When the Sr-Au-Sn compound Sr3Au3Sn2 (space group #63) is calculated with DFT-r2SCAN, the 4d-projected local density of states at the Fermi level per eV per strontium atom is 0.58, the 5d-projected local density of states at the Fermi level per eV per gold atom is 0.094, the 5s-projected local density of states at the Fermi level per eV per tin atom is 0.035 and the 5p-projected local density of states at the Fermi level per eV per tin atom is 0.71.
We ran MS0 on RaSr2Cd6As6 (radium strontium cadmium arsenide) (space group #162) and found that its heat of formation is -0.64 eV per atom.
We ran DFT-r2SCAN on CsFe2GeAs (space group #107) and found that its mass per unit volume is 5.27 g/cm3, its E_compound − E_competing phases is 174 meV per atom, its energy of cohesion is 3.49 eV per atom and its D(EF) is 0.35 per eV per atom.
We ran r²SCAN + SOC on Rb2Mg2BiAs (rubidium magnesium bismuth arsenide) (space group #99) and found that its spin splitting of the valence band is 0.00 meV, its SOC-induced conduction-band spin splitting is 7 meV and its linear spin-splitting coefficient of the conduction band is 0.50 eV Å.